Calculated properties

6H-rubidium zinc fluoride by r2SCAN with spin–orbit coupling => spin splitting of the valence band 0.00 meV, linear-in-k valence-band spin-splitting parameter 0.00 eV Å, magnitude of the conduction-band spin splitting 0.00 meV, conduction-band spin-splitting coefficient α 0.00 eV Å
Cl₆In₂PbSn (R3, rhombohedral) by r2SCAN with spin–orbit coupling => spin splitting of the valence band 0.00 meV, magnitude of the conduction-band spin splitting 210 meV
ClO₃TlU (P2₁/m, monoclinic) by r2SCAN with spin–orbit coupling => spin splitting of the valence band 0.00 meV, linear-in-k valence-band spin-splitting parameter 0.00 eV Å, magnitude of the conduction-band spin splitting 0.00 meV, conduction-band spin-splitting coefficient α 0.00 eV Å
Ba₆Na₂Nb₂O₁₇P₂ (P3̄m1, trigonal) by r2SCAN with spin–orbit coupling => spin splitting of the valence band 0.00 meV, linear-in-k valence-band spin-splitting parameter 0.00 eV Å, magnitude of the conduction-band spin splitting 0.00 meV, conduction-band spin-splitting coefficient α 0.00 eV Å
As₂La₂O₂PdTi (P4̄m2, tetragonal) by r2SCAN with spin–orbit coupling => spin splitting of the valence band 19 meV, linear-in-k valence-band spin-splitting parameter 0.50 eV Å, magnitude of the conduction-band spin splitting 8 meV
Li2Pb3Se4 (C2/m) by r2SCAN with spin–orbit coupling => spin splitting of the valence band 0.00 meV, linear-in-k valence-band spin-splitting parameter 0.00 eV Å, magnitude of the conduction-band spin splitting 0.00 meV, conduction-band spin-splitting coefficient α 0.00 eV Å
Ra2Sc2O5 (Pbam) by r2SCAN with spin–orbit coupling => spin splitting of the valence band 0.00 meV, linear-in-k valence-band spin-splitting parameter 0.00 eV Å, magnitude of the conduction-band spin splitting 0.00 meV, conduction-band spin-splitting coefficient α 0.00 eV Å
AsBiGa₂O₆ (C2/c, monoclinic) by r2SCAN with spin–orbit coupling => spin splitting of the valence band 0.00 meV, linear-in-k valence-band spin-splitting parameter 0.00 eV Å, magnitude of the conduction-band spin splitting 0.00 meV, conduction-band spin-splitting coefficient α 0.00 eV Å
B₄Ga₃LaO₁₂ (R32, rhombohedral) by r2SCAN with spin–orbit coupling => spin splitting of the valence band 0.00 meV, magnitude of the conduction-band spin splitting 20 meV
Na2SeI6 (R-3) by r2SCAN with spin–orbit coupling => spin splitting of the valence band 0.00 meV, linear-in-k valence-band spin-splitting parameter 0.00 eV Å, magnitude of the conduction-band spin splitting 0.00 meV, conduction-band spin-splitting coefficient α 0.00 eV Å
C20H13ClS (P-1) by r2SCAN with spin–orbit coupling => spin splitting of the valence band 0.00 meV, linear-in-k valence-band spin-splitting parameter 0.00 eV Å, magnitude of the conduction-band spin splitting 0.00 meV, conduction-band spin-splitting coefficient α 0.00 eV Å
boron subarsenide (R3̄m, rhombohedral) by r2SCAN with spin–orbit coupling => spin splitting of the valence band 0.00 meV, linear-in-k valence-band spin-splitting parameter 0.00 eV Å, magnitude of the conduction-band spin splitting 0.00 meV, conduction-band spin-splitting coefficient α 0.00 eV Å
FMg₂N (R3̄m, rhombohedral) by r2SCAN with spin–orbit coupling => spin splitting of the valence band 0.00 meV, linear-in-k valence-band spin-splitting parameter 0.00 eV Å, magnitude of the conduction-band spin splitting 0.00 meV, conduction-band spin-splitting coefficient α 0.00 eV Å
C4H12N6O4S2 (C2/c) by r2SCAN with spin–orbit coupling => spin splitting of the valence band 0.00 meV, linear-in-k valence-band spin-splitting parameter 0.00 eV Å, magnitude of the conduction-band spin splitting 0.00 meV, conduction-band spin-splitting coefficient α 0.00 eV Å
PtIr2(NH3)10Cl10 (C2/m) by r2SCAN with spin–orbit coupling => spin splitting of the valence band 0.00 meV, linear-in-k valence-band spin-splitting parameter 0.00 eV Å, magnitude of the conduction-band spin splitting 0.00 meV, conduction-band spin-splitting coefficient α 0.00 eV Å
tribarium diantimonide (R3̄c, rhombohedral) by r2SCAN with spin–orbit coupling => spin splitting of the valence band 0.00 meV, linear-in-k valence-band spin-splitting parameter 0.00 eV Å, magnitude of the conduction-band spin splitting 0.00 meV, conduction-band spin-splitting coefficient α 0.00 eV Å